DFT results

## SrLaPt₈B₂ (No. 191)
r2SCAN results
DOS(EF): 0.28 per eV per atom

## CaCu₆As₄ (No. 139)
r2SCAN results
DOS(EF): 0.30 per eV per atom

## SrIr (No. 194)
r2SCAN+rVV10 results
DOS(EF): 0.73 per eV per atom

## TiNb₄V (No. 2)
r2SCAN results
DOS(EF): 1.32 per eV per atom

## CoIrAl₂ (No. 225)
r2SCAN results
DOS(EF): 0.23 per eV per atom

## Sc₂Zr₄Ge₃C₃ (No. 15)
r2SCAN results
DOS(EF): 0.25 per eV per atom

## SrZrNi10 (Pmmm)
r2SCAN results
DOS(EF): 0.76 per eV per atom

## YRh₄In (No. 216)
r2SCAN results
DOS(EF): 1.07 per eV per atom

## Cu₇Ag (No. 12)
r2SCAN results
DOS(EF): 0.27 per eV per atom

## BiNb2O6 (C2/m)
r2SCAN results
DOS(EF): 0.13 per eV per atom

## Cu8Zn2Ga (Immm)
r2SCAN results
DOS(EF): 0.31 per eV per atom

## Sm3Ir2Si2 (Cmcm)
r2SCAN results
DOS(EF): 0.43 per eV per atom

## FrAuSn₂ (No. 63)
r2SCAN results
DOS(EF): 0.19 per eV per atom

## SrCu2Zn (R3m)
r2SCAN results
DOS(EF): 0.44 per eV per atom

## BaSnP (No. 129)
r2SCAN+rVV10 results
DOS(EF): 0.34 per eV per atom

## Sc₆PS₅ (No. 12)
r2SCAN results
DOS(EF): 0.44 per eV per atom

## CrMnInC (No. 164)
r2SCAN results
DOS(EF): 0.29 per eV per atom

## FeNi₂Al₄ (No. 166)
r2SCAN results
DOS(EF): 0.25 per eV per atom

## Sr₂CuZrSe₅ (No. 36)
r2SCAN+rVV10 results
DOS(EF): 0.38 per eV per atom

## BaNiAuP (P4/nmm)
r2SCAN results
DOS(EF): 0.60 per eV per atom

## W3B2 (Immm)
r2SCAN results
DOS(EF): 0.36 per eV per atom

## BaZrIr (P4/nmm)
r2SCAN results
DOS(EF): 0.97 per eV per atom

## Y₂CoAl₄Ge₂ (No. 139)
r2SCAN results
DOS(EF): 0.20 per eV per atom

## La₃Nb₈O₂₄ (No. 12)
r2SCAN results
DOS(EF): 0.081 per eV per atom